Calculations on sodium azide [C2/m] with vdW-DF-C09 yield a cell volume (Z = 2) of 110.2 Å³ and a volume per atom of 13.78 Å³.